formula	symmetry	functional	result
Sr$_{3}$Pt$_{2}$	R$\bar{3}$	r2SCAN	energy above hull 0.0 meV/atom; cohesive energy 4.16 eV/atom; states at Fermi level 0.39 per eV per atom; unenhanced Sommerfeld coefficient 4.65 mJ/(mol K²); density 7.29 g/cm³; formation energy with spin-orbit coupling -0.754 eV/atom
TiMoCo6	Pmm2	PBEsol+DMFT	electronic heat capacity coefficient γ 67.192 mJ/(mol K²)
Y$_{2}$TiGaN	P4/mmm	r2SCAN	energy above hull 77 meV/atom; cohesive energy 5.19 eV/atom; states at Fermi level 0.35 per eV per atom; unenhanced Sommerfeld coefficient 4.10 mJ/(mol K²); density 5.40 g/cm³
NbVMo$_{2}$	P4/mmm	PET-OMAD-S (machine-learned potential)	entropy at 298.15 K 115.32 J/(mol K)
Mg3FeO6	R-3	r²SCAN+U	energy above hull 186 meV/atom; states at Fermi level 0.56 per eV per atom; unenhanced Sommerfeld coefficient 13.3 mJ/(mol K²); density 3.64 g/cm³
ZnIn$_{2}$TeSe$_{3}$	P1	r²SCAN+rVV10	isochoric heat capacity (50 K) 72.1 J/(mol K); isochoric heat capacity (100 K) 126.7 J/(mol K); isochoric heat capacity (200 K) 159.6 J/(mol K); isochoric heat capacity (298 K) 167.3 J/(mol K); isochoric heat capacity (600 K) 172.9 J/(mol K); isochoric heat capacity (1000 K) 173.6 J/(mol K)
Mg6AgZn5	Cmmm	r2SCAN	energy above hull 56 meV/atom; cohesive energy 1.80 eV/atom; states at Fermi level 0.28 per eV per atom; unenhanced Sommerfeld coefficient 7.9 mJ/(mol K²); density 4.60 g/cm³
TlBe$_{2}$(BO$_{3}$)F$_{2}$	R32	r2SCAN	isochoric heat capacity (50 K) 39.6 J/(mol K); isochoric heat capacity (100 K) 66.6 J/(mol K); isochoric heat capacity (200 K) 108.9 J/(mol K); isochoric heat capacity (298 K) 140.4 J/(mol K); isochoric heat capacity (600 K) 190.8 J/(mol K); isochoric heat capacity (1000 K) 210.6 J/(mol K)
SrMg$_{2}$In$_{3}$	Cmcm	r2SCAN	energy above hull 82 meV/atom; cohesive energy 2.36 eV/atom; states at Fermi level 0.33 per eV per atom; unenhanced Sommerfeld coefficient 4.62 mJ/(mol K²); density 4.81 g/cm³
NiPt$_{2}$Zn	P4/mmm	PBEsol+DMFT	electronic heat capacity coefficient γ 16.864 mJ/(mol K²)
Sr2PbO4-type Mn$_{2}$GeO$_{4}$	-	r²SCAN+U	isochoric heat capacity (50 K) 14.0 J/(mol K); isochoric heat capacity (100 K) 50.4 J/(mol K); isochoric heat capacity (200 K) 106.4 J/(mol K); isochoric heat capacity (298 K) 135.1 J/(mol K); isochoric heat capacity (600 K) 163.1 J/(mol K); isochoric heat capacity (1000 K) 170.1 J/(mol K)
Sc$_{3}$Zr$_{4}$TaN$_{8}$	R$\bar{3}$m	r2SCAN	energy above hull 52 meV/atom; cohesive energy 7.02 eV/atom; states at Fermi level 0.28 per eV per atom; unenhanced Sommerfeld coefficient 10.4 mJ/(mol K²); density 7.13 g/cm³; formation energy with spin-orbit coupling -1.954 eV/atom